Simulation summary

With r²SCAN, we obtain for the Ce 3d core level of CeYAsO2 (I4mm) (reference: α-cerium, in space group 225) a core-level shift (CLS) of 1.17 eV, an initial-state CLS of 1.00 eV and a BE shift due to core-hole screening of 0.16 eV.

Calculations on the Nd 3d core level of Nd(HF)(BF<sub>4</sub>)<sub>2</sub>F (P2<sub>1</sub>/m, No. 11) (reference: fcc neodymium, in space group 225) with r²SCAN yield a core-level shift (CLS) of -0.12 eV, an initial-state CLS of -4.00 eV and a BE shift due to core-hole screening of 3.88 eV.